crystal	symmetry	system	theory	remark	result
non-crystalline (SiO$_{2}$)$_{0.62}$(BaO)$_{0.38}$	-	-	r²SCAN	a learned potential made the glass	zero-frequency dielectric constant 8.678
orthorhombic Ba$_{3}$Sn$_{4}$Sr$_{4}$	Immm	-	r²SCAN	-	mean atoms-in-molecules (AIM) basin volume for Ba 34.9 Å^3; mean atoms-in-molecules (AIM) basin volume for Sr 23.9 Å^3; mean atoms-in-molecules (AIM) basin volume for Sn 62.2 Å^3
cubic CoGaNiZn	F$\bar{4}$3m	-	r²SCAN	-	density of states at the Fermi energy 0.27 per eV per atom
tetragonal Nb$_{3}$Si$_{2}$(101)	P4/mbm	9.3 Å film	GGA-PBEsol	-	average DOS within approximately ±0.2 eV of the Fermi level 0.632 states/eV per atom
CsPd2F5	Imma	-	r²SCAN	-	formation energy -1.88 eV per atom
TiGeSi	C2/c	(001) surface, ending in TiGeSi over TiGeSi	r²SCAN	-	Δz of surface Ti (positive away from the slab center) -0.09 angstrom; Δz of surface Ge (positive away from the slab center) 0.21 angstrom; Δz of surface Si (positive away from the slab center) -0.13 angstrom
orthorhombic Ba$_{2}$In$_{2}$O$_{5}$	-	-	r²SCAN	-	formation energy -2.32 eV per atom
Li2TeO3	C2/c	-	r2SCAN+rVV10	without LO-TO splitting	maximum zone-center phonon frequency (no LO-TO splitting) 802 cm⁻¹